Calculated properties

At the r²SCAN+U level, Tl2AgNpCl8 (P2/m) shows a volume of the unit cell of 378.8 Å³ and a number of formula units Z of 1. According to PET-MAD-S 1.6+D3(BJ) (machine-learned potential), BaLiAgGeSe4 (I-4) has a volume of the unit cell of 410.9 Å³ and a number of atoms in the cell of 16. According to DFT (PBEsol), LiTaO3 (R-3c) has a volume of the unit cell (hexagonal axes) of 315.7 Å³, a number of formula units Z of 6 and a volume per atom of 10.52 Å³. According to DFT (r2SCAN), Mn3FeC4 (Pmm2) has a volume of the unit cell of 79.86 Å³, a number of formula units Z of 1 and a volume per atom of 9.983 Å³. According to DFT (PBEsol), SrAg2GaGe (Imm2) has a volume of the unit cell of 211.4 Å³ and a number of atoms in the cell of 10. According to DFT (PBEsol), IrMoO5 (Pmma) has a volume of the unit cell of 159.5 Å³ and a number of atoms in the cell of 14. At the DFT (r2SCAN) level, HfIrAl (F-43m) shows a volume of the unit cell of 232.0 Å³, a number of atoms in the cell of 12 and a volume per atom of 19.33 Å³. According to DFT (r2SCAN), SrCuAs (P63/mmc) has a volume of the unit cell (6 atoms) of 134.2 Å³. At the DFT (r2SCAN) level, lithium scandium oxide (LiScO2) (I41/amd) shows a volume of the unit cell (16 atoms) of 162.1 Å³. According to hybrid DFT (HSE06), Mg2Al (P21/m) has a volume of the unit cell (6 atoms) of 124.5 Å³ and a volume per atom of 20.76 Å³. At the r²SCAN+D4 level, Hg3I2 (Fdd2) shows a volume of the unit cell (Z = 8) of 1507 Å³. At the r²SCAN+rVV10 level, AgAsS2 (R-3) shows a volume of the unit cell (hexagonal axes, Z = 18) of 1529 Å³.